{"formula": "CuZnGa4", "sg": "Pmma", "xc": "r2SCAN meta-GGA", "root-mean-square band velocity at EF [10⁵ m/s]": 10.85, "plasma frequency along the a axis [eV]": 8.20, "ωp,b [eV]": 5.82, "c-axis plasma frequency [eV]": 7.76}